First-principles data

compound; symmetry; system; functional; remark; result
FeO2; P42/mnm; -; HSE06; "not the ground state; doubtful"; computed band gap 0.00 eV
Ti2SiCrC4; P3m1; on the lattice of Ti2SiMoC4; r2SCAN; -; "stiffness matrix element C13 89.06 GPa; stiffness matrix element C33 280.2 GPa; stiffness matrix element C44 47.35 GPa; highest spin moment of any atom 1.920 Bohr magnetons; Poisson's ratio from the Hill-averaged bulk and shear moduli 0.304; longitudinal wave velocity of the polycrystalline aggregate 8.214 km/s"
Ba2Sr3Pd; Immm; -; r2SCAN; metallic, and in good metals electrons carry most of the heat; "K/G 1.60; P-wave velocity V_P 2.62 km/s; v_t 1.53 km/s; average sound velocity 1.70 km/s; Debye characteristic temperature 136 K; theoretical minimum κ_L 0.23 W/(m K)"
RhCu2Zn5; I4/mmm; -; r2SCAN; -; "ε_2^inter(3 eV) 12; ε_2^inter(5 eV) 8.2"
ScB₁₂H₁₂; C2/c; -; r2SCAN; -; "hole effective mass along [100] 5.3 m₀; out-of-plane hole effective mass (⊥ ab) 48 m₀"
HfZrCo2Zn; Imm2; +1.5% uniaxial strain along [010]; HSE12s; -; "average DOS within approximately ±0.2 eV of the Fermi level 0.574 states/eV per atom; total energy per atom referenced to zero strain 2.118 meV per atom; σ_uniaxial (tensile > 0) 2.956 GPa"
intermetallic Sr₃Mg₁₁; Immm; -; r2SCAN; -; "reflectivity for light of wavelength 450 nm 75 %; reflectivity for light of wavelength 550 nm 75 %; reflectivity for light of wavelength 633 nm 75 %; reflectivity for light of wavelength 650 nm 76 %"
defect chalcopyrite cadmium thioaluminate; -; -; r2SCAN; -; "averaged Cd self-IFC 95 N/m; averaged Al self-IFC 210 N/m; averaged S self-IFC 155 N/m"
ordered Cu₂Sn₀.₅Ge₀.₅S₃; Cm; biaxial ε_∥ = +2%, (100) plane; PET-OMat-S (machine-learned potential); -; minimum optical phonon frequency ω_min at the Γ point (imaginary modes negative) 54.59 cm-1
SrAl₂(PO₄)₂F₂; P2₁2₁2₁; at T = 600 K; r2SCAN; -; "lattice thermal conductivity (k_L) 2.0 W/(m K); monoisotopic lattice thermal conductivity 2.0 W/(m K); phonon thermal conductivity κ_ph in grains of size 100 nm 1.9 W/(m K); thermal diffusivity of the lattice 0.62 mm²/s; volumetric specific heat at constant volume 3.14 MJ/(m³ K); heat-capacity-weighted mean anharmonic linewidth relative to frequency (%) 3.1"
silver hydrosulfide; Aem2; -; r2SCAN+rVV10; -; "average Ag vibrational frequency ω_av 88 cm-1; average H vibrational frequency ω_av 1183 cm-1; average S vibrational frequency ω_av 226 cm-1"
Fr2NiPo2; Immm; -; r2SCAN+rVV10; -; "m*_h,b 0.84 m₀; hole effective mass along [100] 1.9 m₀; hole effective mass along c 3.3 m₀"
intermetallic La₅Au₂; C2/c; -; r2SCAN; -; ρλ product along the least favorable axis 34.6 ×10⁻¹⁶ Ω m²
Sb₄₇Te₃₀Ge₂₃ glass; -; -; r2SCAN+rVV10; a learned potential made the glass; "c_v (harmonic, 100 K) 0.177 J/(g K); c_v (harmonic, 150 K) 0.199 J/(g K); c_v (harmonic, 200 K) 0.208 J/(g K); c_v (harmonic, 250 K) 0.213 J/(g K); c_v (harmonic, 300 K) 0.216 J/(g K); c_v (harmonic, 400 K) 0.219 J/(g K)"
Rb4NpSe5; I4; -; HSE06; -; computed direct band gap 0.38 eV
Ag₂HgSiTeSe₃; Cm; -; r2SCAN+rVV10; -; "modulus of elasticity in shear 13 GPa; elastic modulus 34 GPa"